Computed values

Au5Co4 (space group #139); PBEsol+DMFT; largest lasting moment of a d shell in the paramagnet: 1.650 μB; largest instantaneous moment of a d shell: 1.874 μB
Al2CuRh4Cr (space group #123); PBEsol+DMFT; largest lasting moment of a d shell in the paramagnet: 2.883 μB; largest instantaneous moment of a d shell: 3.235 μB
PdPt2Si4 (space group R-3m); PBEsol+DMFT; largest lasting moment of a d shell in the paramagnet: 0.013 μB; largest instantaneous moment of a d shell: 0.771 μB; mass enhancement of the quasiparticles: 1.004
Ga2Ni3Mn (space group #164), -0.75% biaxial strain in the (0001) plane; PBEsol+DMFT; largest lasting moment of a d shell in the paramagnet: 3.475 μB; largest instantaneous moment of a d shell: 3.640 μB
MnTi2Te6 (space group #12), freestanding sheet, 2 layers; PBEsol+DMFT; largest lasting moment of a d shell in the paramagnet: 3.234 μB; largest instantaneous moment of a d shell: 3.440 μB
TiMo2Al2 (space group P4/mbm); PBEsol+DMFT; largest lasting moment of a d shell in the paramagnet: 0.082 μB; largest instantaneous moment of a d shell: 1.721 μB; mass enhancement of the quasiparticles: 1.144
Cr2Se2ClI (space group #25), +3% biaxial strain in the (001) plane, other dimensions held; PBEsol+DMFT; largest lasting moment of a d shell in the paramagnet: 3.314 μB; largest instantaneous moment of a d shell: 3.509 μB
3R-Nb2CS2; PBEsol+DMFT; largest lasting moment of a d shell in the paramagnet: 0.101 μB; largest instantaneous moment of a d shell: 1.662 μB; mass enhancement of the quasiparticles: 1.045
CoIrHfSc (space group #216), neutral iridium antisite on the hafnium site (IrHf), 32-atom cell; PBEsol+DMFT; largest lasting moment of a d shell in the paramagnet: 0.731 μB; largest instantaneous moment of a d shell: 1.545 μB